Computed values

| crystal | space group | system | functional | remark | result |
|---|---|---|---|---|---|
| Al2As2Ga3P3 | R3m, rhombohedral | - | DFT-r2SCAN | - | hole mass (harmonic mean over directions) 0.242 m_e |
| HgZn2Te3 | I-4m2 | - | GLLB-SC | - | hole mass (harmonic mean over directions) 0.125 m_e |
| GaI4In2Na | P2/m, monoclinic | - | TM | - | hole mass (harmonic mean over directions) 0.236 m_e |
| ordered Si0.5Ge0.5 | P-6m2, hexagonal | - | DFT-PBEsol | - | hole mass (harmonic mean over directions) 0.174 m_e |
| LT-GePtTi | - | +1.2% biaxial strain in the (110) plane | DFT-r2SCAN | - | hole mass (harmonic mean over directions) 0.609 m_e; energy relative to the unstrained cell 4.383 meV/atom; mean in-plane stress, positive in tension 3.271 GPa |
| Ba2CdO3 | I4/mmm, tetragonal | - | DFT-r2SCAN | - | hole mass (harmonic mean over directions) 1.037 m_e; shear modulus (Hill average) 30.39 GPa; Young's modulus (Hill average) 78.90 GPa; elastic constant C11 109.0 GPa; elastic constant C12 48.17 GPa |
| Ag2MnSeO6 | R3 | - | LAK | doubtful | hole mass (harmonic mean over directions) 2.156 m_e |
| As3Be4Cs | P4/mmm, tetragonal | - | DFT-PBEsol | - | hole mass (harmonic mean over directions) 0.245 m_e |
| AsBr2Cl4Cs2Na | I4/mmm, tetragonal | - | DFT-PBEsol | doubtful | hole mass (harmonic mean over directions) 2.477 m_e |
| B2GaO6Sc | R-3, rhombohedral | - | DFT-r2SCAN | - | hole mass (harmonic mean over directions) 2.083 m_e; shear modulus (Hill average) 100.5 GPa; Young's modulus (Hill average) 257.2 GPa; elastic constant C11 401.2 GPa; elastic constant C12 146.7 GPa |
| NbO6Rb2Ta | Imm2, orthorhombic | - | mBEEF | doubtful | hole mass (harmonic mean over directions) 1.755 m_e |
| Cl6GeMn2 | C2/m, monoclinic | on the lattice of Mn2GeBr6 | DFT-r2SCAN | doubtful | hole mass (harmonic mean over directions) 2.176 m_e |
| Bi2S2Se | Immm, orthorhombic | - | DFT-r2SCAN | - | hole mass (harmonic mean over directions) 0.257 m_e |
| Cu4P3S4 | P-1, triclinic | on the lattice of Cu4P3Se4 | DFT-PBEsol | - | hole mass (harmonic mean over directions) 1.377 m_e |
| HgNa2S2Se2Sn | C2, monoclinic | - | DFT-r2SCAN | - | hole mass (harmonic mean over directions) 0.642 m_e; shear modulus (Hill average) 7.36 GPa; Young's modulus (Hill average) 20.24 GPa; highest zone-centre vibration of the computed cell 336.1 cm⁻¹; energy of mixing from Na2HgSnSe4 and Na2HgSnS4 in the I-4 structure 1.893 meV/atom; Poisson's ratio (Hill average) 0.375 |
| K4Pt2Te3Se | Cm | - | DFT-r2SCAN | - | hole mass (harmonic mean over directions) 1.421 m_e; energy of mixing from K2PtTe2 and K2PtSe2 in the Immm structure 10.63 meV/atom |